Calculated properties

r2SCAN gives chalcopyrite LiGaTe2 a unit-cell volume of 480.6 Å³ and a number of atoms in the cell of 16.